Calculated properties

According to Boltzmann equation in r2SCAN, with S's mass set to 40, Zn3CoS4 in I-42m (temperature: 300, mass of: S, mass: 40.0) (remark: without scattering by spins) has a lattice thermal conductivity along b at 300 K by the Boltzmann equation in r2SCAN, with one element's mass changed of 36.13 W/(m K) and a lattice thermal conductivity along c at 300 K by the Boltzmann equation in r2SCAN, with one element's mass changed of 35.26 W/(m K).